[DFT-r2SCAN] AlHg₂CuSe₄ [I-42m]: formation energy per atom = -0.49 eV per atom
[r2SCAN+rVV10] CuKI₂Br₆ [P-1]: formation energy per atom = -0.49 eV per atom
[DFT-r2SCAN] Y3Co4Ge13 [Pm-3n]: formation energy per atom = -0.32 eV per atom
[DFT-r2SCAN] In₂Ca₅As [I4/mcm]: formation energy per atom = -0.64 eV per atom
[DFT-PBEsol] Cu₂HgCd₂S₅ [R3m]: formation energy per atom = -0.31 eV per atom
[DFT-PBEsol] AlGaInN₃ [Cm]: formation energy per atom = -0.68 eV per atom
[DFT-HSE06] Al₄RuCoRh₂ [R-3m]: formation energy per atom = -1.05 eV per atom
[rVV10] AlGa3S4F4 [P3m1]: formation energy per atom = -1.70 eV per atom